Calculated properties

## Au2SnIn (No. 225)
PBEsol results
lowest optical phonon at the zone centre (negative if imaginary): 53.80 cm⁻¹

## Sc3TiIn4 (No. 123)
r2SCAN results
remark: metallic, and in good metals electrons carry most of the heat
bulk over shear modulus: 1.54
longitudinal sound speed: 4.81 km/s
transverse sound speed: 2.84 km/s
mean sound speed: 3.14 km/s
Debye temperature: 337 K
minimum lattice thermal conductivity: 0.76 W/(m K)

## Sr2(SO3)(SO4) (No. 8)
r2SCAN results
bulk over shear modulus: 2.10
longitudinal sound speed: 4.18 km/s
transverse sound speed: 2.25 km/s
mean sound speed: 2.51 km/s
Debye temperature: 304 K
minimum lattice thermal conductivity: 0.79 W/(m K)

## ZnSiP2 (P-4m2)
r2SCAN results
calculated smallest direct gap: 1.013 eV
experimental value: ZnSiP2 (I-42d): smallest direct gap 2.96 eV (298 K)

## NaCd2InS4 (No. 38)
HSE06 results
remark: doubtful: it includes the strain energy of another functional's geometry
energy relative to the I-42m order: 80.92 meV/atom

## SrCoIrB2 (No. 119)
r2SCAN results
states at Fermi level with spin-orbit coupling: 0.17 per eV per atom

## Ag2Ga2Te3Se (No. 5)
GW (G0W0 from r2SCAN) results
quasiparticle weight at valence top: 0.76
quasiparticle weight at conduction bottom: 0.78

## YBiTe3 (No. 160)
r2SCAN+rVV10 and r2SCAN results
electron Frohlich coupling: 1.49
electron polaron binding: 22 meV
electron polaron mass: 1.5 m_e
hole Frohlich coupling: 1.13
hole polaron binding: 16 meV
hole polaron mass: 0.80 m_e

## Y5Br8 (No. 12)
r2SCAN+rVV10 results
energy of formation: -1.75 eV/atom

## Ta5NbRe4 (No. 123)
r2SCAN results
density: 17.51 g/cm³
energy above competing phases: 9 meV/atom
cohesive energy: 7.98 eV/atom
states at Fermi level: 0.25 per eV per atom

## La3In2Al4 (C2/m)
r2SCAN results
elastic constant (C46): -2.4 GPa

## Ta2WB2 (No. 127), (301) face
r2SCAN results
surface energy: 3.75 J/m2